Calculations on HAlO2 in Pmn21 with GGA-PBE yield a cell volume of 58.04 Å³ and a number of formula units Z of 2.
Calculations on hexagonal Ga₃Ba₂Si in P6/mmm with r²SCAN yield a cell volume (12 atoms) of 333.6 Å³ and a volume per atom of 27.80 Å³.
Calculations on MgCdZn2Te4 in Cm with PET-OMat-S (machine-learned potential) yield a cell volume of 518.2 Å³ and a number of formula units Z of 2.
With PET-OMat-S (machine-learned potential), we obtain for tetragonal Mo₆NbHf in P4/mmm a cell volume of 132.5 Å³, a number of atoms in the cell of 8 and a volume per atom of 16.56 Å³.
With GGA-PBE, we obtain for alpha-La a cell volume (4 atoms) of 148.4 Å³.
With GFN1-xTB (tight binding), we obtain for 3R-WSe₂ (remark: doubtful: it relaxed to a cell whose proportions differ from the given one's by over 8%) a cell volume (hexagonal axes, 9 atoms) of 168.7 Å³.
Calculations on tetragonal Al₃Ga₂Sb₅ in I4̄m2 with PBE+D4 yield a cell volume of 579.8 Å³, a number of formula units Z of 2 and a volume per atom of 28.99 Å³.
Calculations on rhombohedral Mg₂HgBeS₄ in R3m with r²SCAN yield a cell volume (hexagonal axes, 24 atoms) of 511.2 Å³.
Calculations on hexagonal VLiTe₂ in P6₃/mmc with HSE yield a cell volume (8 atoms) of 168.5 Å³.
With r²SCAN+rVV10, we obtain for trigonal Ga₅Rh₅Sb in P3m1 a cell volume (Z = 1) of 164.0 Å³ and a volume per atom of 14.91 Å³.
With GGA-PBEsol, we obtain for trigonal Fe₃SrBa₂O₉ in P3̄m1 a cell volume (15 atoms) of 171.6 Å³ and a volume per atom of 11.44 Å³.
With rigid-ion Morse (force field), we obtain for cubic Sr₆SiO₈ in Fm3̄m a cell volume (Z = 4) of 1005 Å³.